First-principles data

Formula & Symmetry & Case & Theory & Energy of the lowest unoccupied d state relative to the CBM (G0W0 on HSE06) [eV] \\
\hline
O3-NaCrO2 & R-3m & start: HSE06 & spin-polarised G0W0 from HSE06 & 0.00 \\
AgNiF$_{3}$ & No. 148 & start: HSE06 & spin-polarised G0W0 from HSE06 & 2.18 \\